When the Mössbauer signal from 99Ru nuclei in Ru$_{2}$AlSi (ruthenium aluminum silicide) in Fm$\bar{3}$m, No. 225 is calculated with DFT (r2SCAN), the isomer shift (IS) at the Ru site relative to Ru metal is -0.43 mm/s and the Ru quadrupole interaction eQV_zz is 0.00 mm/s.
When the Mössbauer signal from 99Ru nuclei in Fe-Ru-Pt-Ga compound FeRuPtGa in F$\bar{4}$3m, No. 216 is calculated with DFT (r2SCAN), the isomer shift (IS) at the Ru site relative to Ru metal is -0.56 mm/s and the Ru quadrupole interaction eQV_zz is 0.00 mm/s.